First-principles data

Calculations on AgNi2Co in R-3m with r2SCAN yield a unit cell volume (hexagonal axes, Z = 3) of 148.3 Å³.